We ran MEAM (force field) on FePd (space group P-6m2) and found that its unit cell volume (Z = 1) is 27.31 Å³. When β-HgS (space group F-43m) is calculated with PET-MAD-S 1.6 (machine-learned potential), the conventional cell volume (Z = 4) is 209.1 Å³. We ran HSE06 on intermetallic Mg3Pt4Al (space group I4/mmm) and found that its volume of the conventional unit cell (16 atoms) is 241.7 Å³. When NdRu3Si2 (neodymium ruthenium silicide) (space group P6/mmm) is calculated with PBEsol, the unit cell volume (Z = 1) is 96.60 Å³. We ran PET-OMAD-S (machine-learned potential) on HgGaAlTe4 (mercury gallium aluminum telluride) (space group I-4) and found that its conventional cell volume is 440.8 Å³ and its number of atoms in the cell is 14. We ran MACE-MPA-0 (machine-learned potential) on CsCl-type RuAl and found that its cell volume V (Z = 1) is 27.25 Å³ and its volume per atom is 13.63 Å³. We ran PBEsol on Cs2AgBiCl6 double perovskite (space group Fm-3m) and found that its unit-cell volume is 1216 Å³ and its number of atoms in the cell is 40. We ran PET-OMat-S+D3(BJ) (machine-learned potential) on Rb5AgAs2 (rubidium silver arsenide) (space group R-3m) and found that its unit cell volume (hexagonal axes) is 850.9 Å³ and its number of atoms in the cell is 24.